[HISS] hexagonal Zr6MnSn2 (space group #189): DOS within ~0.4 eV of EF = 0.757 states/eV per atom
[DFT-PBEsol] monoclinic NbVMo4 (space group #11), -1.2% biaxial strain parallel to (001): DOS within ~0.4 eV of EF = 0.546 states/eV per atom, elastic strain energy = 5.585 meV/atom, ⟨σ∥⟩ (tension positive) = -4.912 GPa
[r²SCAN+SOC] Au3Sn6Bi2Sb (space group C2/m): DOS within ~0.4 eV of EF = 0.444 states/eV per atom
[MGGAC] anti-ThCr2Si2-type La2BiO2, Nb_La, doped with 10% niobium: DOS within ~0.4 eV of EF = 0.284 states/eV per atom
[DFT-HSE06] orthorhombic MgRhIn2 (space group #63), Mg_Rh^{0}, periodic cell with 24 atoms: DOS within ~0.4 eV of EF = 0.331 states/eV per atom
[DFT-PBEsol] rhombohedral AgCu (space group #166), Ir_Cu, on 1 of 16 sublattice sites: DOS within ~0.4 eV of EF = 0.307 states/eV per atom
[DFT (LDA)] cubic V6RhGa (space group #200), Fe_Rh, on 1 of 4 sublattice sites: DOS within ~0.4 eV of EF = 1.099 states/eV per atom
[r²SCAN+rVV10] tetragonal Mn2AgAl3 (space group #123), Vac_Al^{0} (next to 4 Al and 8 Mn), periodic cell with 24 atoms: DOS within ~0.4 eV of EF = 0.424 states/eV per atom, spin polarisation near the Fermi level = -21.00 %, total spin moment ms of the cell = 22.92 Bohr magnetons, highest spin moment of any atom = 3.081 Bohr magnetons
[r²SCAN+rVV10] tetragonal YGaSi2 (space group #123): DOS within ~0.4 eV of EF = 0.365 states/eV per atom
[r²SCAN+SOC] monoclinic Sc6Bi2SbTe3 (space group #12), -3% biaxial strain parallel to (001): DOS within ~0.4 eV of EF = 0.541 states/eV per atom, elastic strain energy = 14.80 meV/atom, ⟨σ∥⟩ (tension positive) = -3.073 GPa
[DFT-HSE06] IrCo4Cu3Al8 (space group Pmm2): DOS within ~0.4 eV of EF = 0.224 states/eV per atom, spin polarisation near the Fermi level = -2.49 %, highest spin moment of any atom = 1.352 Bohr magnetons
[DFT-r2SCAN] Hf2S (space group P-3m1), W substituting for Hf, 1 in 18: DOS within ~0.4 eV of EF = 0.401 states/eV per atom
[DFT-HSE06] Cr4BC (space group P4/nbm), 1 + 1 superlattice: DOS within ~0.4 eV of EF = 0.511 states/eV per atom
[optB86b-vdW] cubic Zr4Co7Ge6 (space group #229): DOS within ~0.4 eV of EF = 0.572 states/eV per atom
[BEEF-vdW] tetragonal Sr2Zn4AlGe3 (space group #115), Al_Zn^{0} (site 1 of 3), periodic cell with 30 atoms: DOS within ~0.4 eV of EF = 0.230 states/eV per atom
[DFT-HSE06] La2Au3AgAl4 (space group P-4m2): DOS within ~0.4 eV of EF = 0.435 states/eV per atom
[SCAN+rVV10] tetragonal TiPt5P (space group #123): DOS within ~0.4 eV of EF = 0.556 states/eV per atom
[DFT-PBEsol] tetragonal Pt2PdAu9 (space group #123): DOS within ~0.4 eV of EF = 0.446 states/eV per atom
[HSEsol] trigonal Ti9MnGe7 (space group #143), dopants on nearby sites: DOS within ~0.4 eV of EF = 0.424 states/eV per atom, spin polarisation near the Fermi level = 0.48 %, total spin moment ms of the cell = 4.626 Bohr magnetons, highest spin moment of any atom = 3.997 Bohr magnetons
[DFT-r2SCAN] V2Mn3Ru3 (space group R3m), Ag substituting for Ru (site 2 of 3), 1 in 12 (remark: doubtful): DOS within ~0.4 eV of EF = 0.713 states/eV per atom, spin polarisation near the Fermi level = 21.44 %, total spin moment ms of the cell = 27.89 Bohr magnetons, highest spin moment of any atom = 3.830 Bohr magnetons
[DFT (LDA)] monoclinic ordered WNbS2Te0.5Se1.5 (space group #6): DOS within ~0.4 eV of EF = 0.388 states/eV per atom
[MS1] cubic SrPd4In (space group #216), K_Sr, doped with 25% potassium (remark: doubtful): DOS within ~0.4 eV of EF = 0.462 states/eV per atom
[DFT-r2SCAN] tetragonal YZnGa2 (space group #123), Zn_Ga^{0}, periodic cell with 32 atoms: DOS within ~0.4 eV of EF = 0.337 states/eV per atom
[r²SCAN+SOC] monoclinic ordered ZrIrSi0.75Ge0.25 (space group #6), ε_[100] = -4.5%, uniaxial: DOS within ~0.4 eV of EF = 0.521 states/eV per atom
[DFT (LDA)] NbW3Se6Te2 (space group P-6m2): DOS within ~0.4 eV of EF = 0.258 states/eV per atom
[DFT-PBEsol] tetragonal AgCuTl2Cl6 (space group #139), Ga_Tl, on 1 of 8 sublattice sites: DOS within ~0.4 eV of EF = 0.246 states/eV per atom
[DFT-r2SCAN] triclinic Fe4PdNi7 (space group #2), Vac_Fe^{0} (next to 3 Fe and 9 Ni), periodic cell with 24 atoms: DOS within ~0.4 eV of EF = 0.800 states/eV per atom, spin polarisation near the Fermi level = -64.04 %, total spin moment ms of the cell = 31.86 Bohr magnetons, highest spin moment of any atom = 3.191 Bohr magnetons
[mTASK] monoclinic Sn3WSSe7 (space group #6): DOS within ~0.4 eV of EF = 0.170 states/eV per atom
[DFT-HSE06] MgAgAs-type ErPdSb, Ir_Pd, on 1 of 8 sublattice sites (remark: doubtful): DOS within ~0.4 eV of EF = 0.156 states/eV per atom
[DFT (LDA)] tetragonal Ni9Al2Si (space group #123), pressure: 4.5 GPa: DOS within ~0.4 eV of EF = 0.955 states/eV per atom
[DFT (LDA)] MgFePd2 (space group Pmmm) (remark: not the ground state): DOS within ~0.4 eV of EF = 0.746 states/eV per atom, spin polarisation near the Fermi level = -65.35 %, highest spin moment of any atom = 2.875 Bohr magnetons
[DFT-HSE06] tetragonal Ca2HfPt4Ga3 (space group #115), Hf_i^{0}, periodic cell with 30 atoms: DOS within ~0.4 eV of EF = 0.379 states/eV per atom